Simulation summary

[r2SCAN meta-GGA] Ba2AgSn (P21/m): colour CIELAB (L*) = 70, colour CIELAB (a*) = 0.00, colour CIELAB (b*) = 2, colour CIELAB (C*) = 2
[r2SCAN+rVV10] C8H10N4NiO6S2 (P-1) (remark: without LO-TO splitting): highest zone-center phonon = 3526 cm⁻¹
[HSE06 hybrid DFT] monoclinic rubidium tellurate (C2/m): calculated least direct gap = 4.74 eV, calculated band gap with spin-orbit coupling = 4.61 eV, calculated least direct gap with spin-orbit coupling = 4.75 eV
[HSE06 hybrid DFT] RbSmO2 (R-3m), C on O's site (remark: further charges may be stable; 4f levels left out): transition level above valence band (+4/0) = 2.51 eV, transition level below conduction band (+4/0) = 2.42 eV, transition level above valence band (0/-1) = 3.34 eV, transition level below conduction band (0/-1) = 1.59 eV, transition level above valence band (-1/-2) = 3.95 eV, transition level below conduction band (-1/-2) = 0.98 eV
[Boltzmann equation in r2SCAN+rVV10] rhombohedral AlCdSbTe (R3m): share of the lattice thermal conductivity that is tunnelling between modes at 300 K by the Boltzmann equation in r2SCAN = 0.46 %, ratio of the best direction's lattice thermal conductivity to the worst's at 300 K by the Boltzmann equation in r2SCAN = 1.38, lattice thermal conductivity in its worst direction at 300 K by the Boltzmann equation in r2SCAN = 6.55 W/(m K), mean width of the phonons, as a share of their frequency, at 300 K by the Boltzmann equation in r2SCAN = 0.99 %, mean lattice thermal conductivity in r2SCAN with dispersion forces at 300 K = 8.21 W/(m K)
[r2SCAN shifted to the HSE06 gap] orthorhombic AgCrS3Sn (Cmcm): refractive index at long wavelengths = 3.20, electronic permittivity = 10.2, refractive index at 589 nm = 3.29, birefringence at long wavelengths = 0.207, birefringence at 589 nm = 0.784, onset of direct absorption at 1 per μm = 1.38 eV
[perturbation theory (r2SCAN)] tetragonal Ba4P2Pd (I-42d), temperature: 600, bands: hse06, carriers: electrons, doping: 19: electronic permittivity, as AMSET was given it = 11.1
[HSE06 hybrid DFT] monoclinic NpSe4Tl2Y (P2/m): calculated band gap = 1.84 eV